compound & space group & system & functional & remark & energy of formation [eV per atom] & lab value \\
\hline
rhombohedral strontium hafnium sulfide (SrHfS₃) & R-3, no. 148 & - & vdW-DF2 & doubtful: it includes the strain energy of another functional's geometry & -2.10 & - \\
BaAu2Bi2 & P21/m & - & r²SCAN & - & -0.58 & - \\
monoclinic Ga2 Mg2 N4 Sr1 & Cm, no. 8 & - & HSE & - & -0.69 & - \\
CrB-type YSi & Cmcm & - & r²SCAN & - & -0.90 & formation enthalpy = -135 kJ/mol (298 K) \\
orthorhombic dimanganese boride & - & - & r²SCAN & - & -0.28 & Mn2B (tetragonal, I4/mcm): formation enthalpy = -91.6 kJ/mol, or -0.316 eV/atom (298 K) \\
trigonal C2 Ge2 Ti1 V3 & P3m1, no. 156 & - & r²SCAN & - & -0.62 & - \\
Ni0.667Mg0.333Ta2O6 & P42/mnm & random alloy & r2SCAN+U & - & -2.94 & - \\
monoclinic Cs2 F4 In1 K1 & Cm, no. 8 & - & GGA-PBEsol & - & -2.40 & - \\
orthorhombic B4 Hf3 & Immm, no. 71 & - & r²SCAN & - & -0.92 & - \\
triclinic samarium borate & - & - & r²SCAN & - & -3.33 & - \\
monoclinic Ba2 Cl1 P7 & P2₁/m, no. 11 & - & r2SCAN+rVV10 & - & -1.00 & - \\
trigonal potassium aluminum molybdate (KAlMo₂O₈) & P-3m1, no. 164 & - & r²SCAN & - & -2.44 & - \\
rhombohedral Ag1 Ba1 Cu1 Zn1 & R3m, no. 160 & - & PBEsol+SOC & doubtful: it includes the strain energy of another functional's geometry & -0.13 & - \\
monoclinic Ti1 V5 & C2/m, no. 12 & - & GGA-PBEsol & - & 0.04 & - \\
cubic Pt2 Sc1 Zn1 & Fm-3m, no. 225 & - & RPA@r2SCAN & doubtful: it includes the strain energy of another functional's geometry & -0.95 & - \\
cubic Al7 Cu16 Dy6 & Fm-3m, no. 225 & - & r²SCAN & - & -0.41 & - \\
orthorhombic B3 Ir3 Rh1 Zn1 & Pmmm, no. 47 & - & r²SCAN & - & -0.33 & - \\
monoclinic Ba1 Br8 Ga2 Pa1 & P2/m, no. 10 & - & r2SCAN+rVV10 & - & -1.44 & - \\
YRh6P4 & P-6m2 & - & r²SCAN & - & -0.98 & - \\
tetragonal Au2 Ti1 & I4/mmm, no. 139 & NM calculation & r²SCAN & - & -0.46 & - \\
rhombohedral Hf1 I6 K2 & R-3, no. 148 & - & PET-OMat-S+D3(BJ) (machine-learned potential) & - & -1.49 & - \\
monoclinic Au1 Co3 O6 & C2/m, no. 12 & - & HSE & - & -0.86 & - \\
Tl4Dy3ErS8 & R-3m & - & r2SCAN+rVV10 & - & -1.74 & - \\
monoclinic Gd1 K1 O3 Pd1 & C2/m, no. 12 & - & r²SCAN & - & -2.17 & - \\
orthorhombic Br6 Li1 Pb2 & Pnnm, no. 58 & - & r2SCAN+rVV10 & - & -1.00 & - \\
monoclinic Ba2 Na1 Ni3 O6 & C2/m, no. 12 & - & r2SCAN+U & - & -1.80 & - \\
monoclinic Bi1 In3 Se6 & P2₁/m, no. 11 & - & r2SCAN+rVV10 & - & -0.60 & - \\
K2SmTbO4 & P2/m & - & r²SCAN & - & -2.96 & - \\
rhombohedral C1 N4 O3 Sc8 & R-3m, no. 166 & - & r²SCAN & - & -2.49 & - \\
rhombohedral I2 Mg3 Se2 & R-3m, no. 166 & - & r²SCAN & - & -1.34 & - \\
spinel zinc gallate & - & - & r²SCAN & - & -2.04 & - \\
orthorhombic Hg1 Li1 O4 V1 & Cmcm, no. 63 & - & r2SCAN+U & - & -1.85 & - \\